| compound | space group | functional | remark | bulk over shear modulus | longitudinal sound speed [km/s] | transverse sound speed [km/s] | mean sound speed [km/s] | Debye temperature [K] | minimum lattice thermal conductivity [W/(m K)] | measured |
|---|---|---|---|---|---|---|---|---|---|---|
| Zr4GaGe7 | I-4m2 | r2SCAN | metallic, and in good metals electrons carry most of the heat | 1.43 | 5.62 | 3.39 | 3.74 | 424 | 1.0 | - |
| KVO2(SO4)·3H2O | P21 | r2SCAN | - | 1.74 | 5.04 | 2.87 | 3.19 | 435 | 1.3 | - |
| Sc9InAl2 | P4/mmm | r2SCAN | metallic, and in good metals electrons carry most of the heat | 1.47 | 5.95 | 3.55 | 3.93 | 416 | 0.92 | - |
| NbRuZn4 | F-43m | r2SCAN | metallic, and in good metals electrons carry most of the heat | 2.07 | 5.52 | 2.99 | 3.34 | 415 | 1.1 | - |
| PbSnS$_{3}$ | Pnma | r²SCAN+rVV10 | - | 1.59 | 3.36 | 1.97 | 2.18 | 227 | 0.49 | - |
| Rb$_{2}$LiPO$_{4}$ | Cmc2$_{1}$ | r2SCAN | - | 2.58 | 4.06 | 2.05 | 2.30 | 275 | 0.73 | - |
| HoReB$_{4}$ | Pbam | r2SCAN | metallic, and in good metals electrons carry most of the heat | 1.18 | 6.98 | 4.40 | 4.84 | 664 | 1.9 | - |
| Sc5Al3C4 | P4/mbm | r2SCAN | metallic, and in good metals electrons carry most of the heat | 1.41 | 8.54 | 5.16 | 5.71 | 695 | 1.8 | - |
| NbNiPd$_{6}$ | Fmmm | r2SCAN | metallic, and in good metals electrons carry most of the heat | 2.76 | 5.10 | 2.52 | 2.83 | 345 | 0.94 | - |
| orthorhombic PtPbO₂ | Imma | r2SCAN | - | 4.56 | 3.39 | 1.40 | 1.58 | 189 | 0.56 | - |
| C$_{6}$H$_{14}$Cl$_{6}$N$_{2}$Pt | R-3m | r²SCAN+rVV10 | - | 2.40 | 3.47 | 1.80 | 2.01 | 270 | 0.80 | - |
| Nb12RhPt3 | Pmmm | r2SCAN | metallic, and in good metals electrons carry most of the heat | 2.42 | 5.54 | 2.86 | 3.20 | 369 | 0.94 | - |
| Gd(C$_{2}$O$_{4}$)Cl·3H$_{2}$O | P2$_{1}$/c | r²SCAN+rVV10 | - | 2.11 | 4.40 | 2.37 | 2.64 | 360 | 1.1 | - |
| Tl$_{3}$RhO$_{6}$ | R-3 | r2SCAN | - | 2.90 | 4.43 | 2.15 | 2.42 | 300 | 0.84 | - |
| BaPt6B4 | P-3m1 | r2SCAN | metallic, and in good metals electrons carry most of the heat | 4.41 | 4.27 | 1.78 | 2.01 | 238 | 0.69 | - |
| Mn$_{2}$CoB$_{2}$ | P4/mbm | r2SCAN | metallic, and in good metals electrons carry most of the heat | 1.38 | 7.89 | 4.79 | 5.29 | 755 | 2.2 | - |
| aluminum antimonate | Cmmm | r2SCAN | - | 1.68 | 8.38 | 4.83 | 5.36 | 736 | 2.1 | - |
| Mg$_{2}$Co$_{12}$P$_{7}$ | P-6 | r2SCAN | metallic, and in good metals electrons carry most of the heat | 2.22 | 6.90 | 3.67 | 4.10 | 545 | 1.6 | - |
| IrSiSe | P2$_{1}$/c | r2SCAN | - | 1.65 | 5.45 | 3.16 | 3.50 | 403 | 0.98 | - |
| Cu$_{3}$Zn$_{5}$ | P4/mmm | r2SCAN | metallic, and in good metals electrons carry most of the heat | 3.30 | 4.56 | 2.12 | 2.38 | 304 | 0.89 | - |
| C$_{6}$H$_{6}$KLiO$_{7}$ | P-1 | r²SCAN+rVV10 | - | 2.01 | 5.03 | 2.75 | 3.06 | 432 | 1.3 | - |
| ordered Ta$_{0.5}$Nb$_{0.5}$C | R3m | r2SCAN | metallic, and in good metals electrons carry most of the heat | 1.47 | 7.43 | 4.44 | 4.91 | 650 | 1.8 | - |
| LaCuAl4Ge2 | R-3m | r2SCAN | metallic, and in good metals electrons carry most of the heat | 1.47 | 5.87 | 3.50 | 3.88 | 427 | 0.98 | - |
| Sc$_{4}$TaRu$_{5}$ | P4/mmm | r2SCAN | metallic, and in good metals electrons carry most of the heat | 2.24 | 5.57 | 2.95 | 3.29 | 388 | 1.0 | - |
| 12R-lead iodide | R-3m | r²SCAN+rVV10 | - | 2.09 | 1.97 | 1.06 | 1.19 | 101 | 0.19 | PbI2 (CdI2 type, P-3m1): longitudinal speed of sound 1.975 km/s (298 K, Hill average from single-crystal constants, Brillouin scattering), transverse speed of sound 1.03 km/s (298 K, Hill average of single-crystal elastic constants, Brillouin scattering), Debye temperature 99.4 K (298 K, from elastic constants, Hill average from single-crystal constants, Brillouin scattering) |
| Ba$_{2}$MnTeO$_{6}$ | Fm-3m | r²SCAN+U | - | 1.84 | 5.79 | 3.25 | 3.62 | 447 | 1.2 | - |
| Y$_{3}$Zn$_{4}$Al$_{2}$ | C2/m | r2SCAN | metallic, and in good metals electrons carry most of the heat | 1.41 | 5.29 | 3.19 | 3.53 | 385 | 0.87 | - |
| Ti3CrCo2 | Cmmm | r2SCAN | metallic, and in good metals electrons carry most of the heat | 1.85 | 5.98 | 3.35 | 3.73 | 465 | 1.2 | - |
| C$_{20}$H$_{32}$Cl$_{9}$In$_{3}$P$_{4}$ | P1 | r²SCAN+rVV10 | - | 2.13 | 2.97 | 1.60 | 1.78 | 222 | 0.60 | - |
| ScTiCu$_{4}$Sn$_{2}$ | P4/mmm | r2SCAN | metallic, and in good metals electrons carry most of the heat | 2.55 | 4.79 | 2.43 | 2.72 | 324 | 0.86 | - |
| SrAg$_{10}$Al$_{2}$ | Fmmm | r2SCAN | metallic, and in good metals electrons carry most of the heat | 3.30 | 3.79 | 1.76 | 1.98 | 222 | 0.58 | - |
| Y$_{4}$CoCr$_{3}$O$_{12}$ | P-1 | r²SCAN+U | - | 1.95 | 7.66 | 4.23 | 4.71 | 635 | 1.8 | - |